DFT results

crystal  symmetry  theory  remark  result
NiCu  P-3m1  r2SCAN  -  unit-cell volume (Z = 2) 43.92 Å³
PuAl3  Pm-3m  MACE-MPA-0 (machine-learned potential)  not the ground state  volume of the unit cell 77.94 Å³; number of atoms in the cell 4; volume per atom 19.48 Å³
Mg2CdSe3  Cc  r2SCAN  -  unit cell volume 647.8 Å³; number of formula units Z 4
Cd2SiGeP3As  P1  r2SCAN  -  volume of the conventional unit cell 180.0 Å³; number of formula units Z 1; volume per atom 22.50 Å³
Ta2W2Nb  I4mm  HSE06  -  conventional cell volume (10 atoms) 170.0 Å³; volume per atom 17.00 Å³
CuIn3Si2  P1  r2SCAN  -  unit-cell volume (72 atoms) 1580 Å³; volume per atom 21.94 Å³
KLaTl2I6  R3  r2SCAN  -  unit cell volume (hexagonal axes) 1482 Å³; number of formula units Z 3; volume per atom 49.39 Å³
Sr2Fe3O5  Immm  PBEsol  -  volume of the unit cell 243.8 Å³; number of formula units Z 2; volume per atom 12.19 Å³
C6H7Br2NO  P21/c  r²SCAN+rVV10  -  volume of the unit cell (Z = 4) 822.8 Å³
ScZrTe2  P4mm  r²SCAN+rVV10  -  volume of the conventional unit cell 103.6 Å³; number of formula units Z 1
CuAl  Pmma  r2SCAN  -  cell volume 103.8 Å³; number of atoms in the cell 8; volume per atom 12.98 Å³
Nb4MoOs3  Im-3m  PBE  -  cell volume 260.8 Å³; number of atoms in the cell 16
Tl2PbI4  C2/m  HSE06  doubtful: it relaxed to a cell whose proportions differ from the given one's by over 8%  unit-cell volume 665.0 Å³; number of atoms in the cell 14
Sc4Ni6SnGe3  Pm  MACE-MPA-0 (machine-learned potential)  -  unit-cell volume 217.8 Å³; number of formula units Z 1; volume per atom 15.56 Å³
LiBiO3  Pnna  HSE06  -  volume of the conventional unit cell (Z = 4) 242.0 Å³
BiPTe2I2  Pm  PET-OMat-S+D3(BJ) (machine-learned potential)  -  volume of the conventional unit cell (6 atoms) 202.5 Å³
HfRh2Ni  P4/mmm  HSE06  -  volume of the conventional unit cell (4 atoms) 56.83 Å³; volume per atom 14.21 Å³
AlGaS3  R3m  r²SCAN+rVV10  -  unit cell volume (hexagonal axes, Z = 3) 279.0 Å³; volume per atom 18.60 Å³
Ta3W2Mo3  Immm  PET-OMAD-S (machine-learned potential)  -  volume of the unit cell (16 atoms) 258.8 Å³; volume per atom 16.18 Å³
NbP2  C2/m  SevenNet-0 (machine-learned potential)  doubtful: it relaxed to a cell whose proportions differ from the given one's by over 8%  cell volume V 194.0 Å³; number of atoms in the cell 12
HfNbCN  P4/mmm  r2SCAN  -  volume of the conventional unit cell (Z = 1) 45.94 Å³
Pb3NiN2O  P4/mmm  SevenNet-l3i5 (machine-learned potential)  doubtful: it relaxed to a cell whose proportions differ from the given one's by over 8%  unit-cell volume 126.2 Å³; number of formula units Z 1; volume per atom 18.03 Å³
LiCuSO4  I-4  MACE-MPA-0 (machine-learned potential)  -  unit cell volume (Z = 2) 179.2 Å³; volume per atom 12.80 Å³
SrSc2ThO6  P21/m  r2SCAN  -  unit cell volume (20 atoms) 264.8 Å³
Ta4CO  C2/m  HISS  -  cell volume (Z = 2) 161.5 Å³; volume per atom 13.46 Å³
CsCl-type TlBr  Pm-3m  HSE06  -  unit cell volume (Z = 1) 65.60 Å³
BaSrHgGe  P42/mmc  SevenNet-l3i5 (machine-learned potential)  -  unit cell volume 263.1 Å³; number of atoms in the cell 8
B3P2As  P3m1  rSCAN  -  cell volume 73.81 Å³; number of formula units Z 1
Zn6Se5Te  P3m1  PBE  -  conventional cell volume 294.5 Å³; number of formula units Z 1
CuMgInTe3  I-42d  r2SCAN  -  volume of the unit cell 1510 Å³; number of atoms in the cell 48
Cu6Ga2N  Fm-3m  HSE12s  -  unit-cell volume 450.2 Å³; number of atoms in the cell 36
Sc3Ru2Si3  P63/mcm  r2SCAN  -  unit-cell volume 256.5 Å³; number of formula units Z 2